Calculated properties

crystal  space group  method  remark  result
AlO6V3  R3  PW91  other calculations of this phase find no net moment  magnetic moment 2.0 μB/formula unit
HgO7Sb2Sr  P4122  HSE06  -  magnetic moment per formula unit 0.00 μB
FeMn2Ni2Pt  P3m1  SOGGA  another spin order may be lower  magnetic moment 10.65 μB per formula unit
SiTe3Y  R-3  r2SCAN+D4  -  net magnetic moment 0.00 μB per formula unit
Ba2Hg3Sn  Cm  r2SCAN+rVV10  -  net moment 0.00 μB/formula unit
Br4I3Nb3Se  P3m1  rev-vdW-DF2  -  total magnetic moment 0.00 μB/formula unit
IrLa2Si3  P6/mmm  r2SCAN  -  total spin moment 0.00 μB/formula unit
CsAgI2  Cmcm  r2SCAN+rVV10  -  magnetic moment per formula unit 0.00 μB
B2K2O6Sn  R-3m  r2SCAN  -  magnetic moment per formula unit 0.00 μB
DyMn2O6  P-31m  r2SCAN  not the ground state  net moment per formula unit 10.43 μB
Co3Mg2Ti2  R3m  PBEsol  another spin order may be lower  magnetic moment 1.69 μB per formula unit
CaO4Ti2  Cmcm  PBE  -  magnetic moment 0.00 μB/formula unit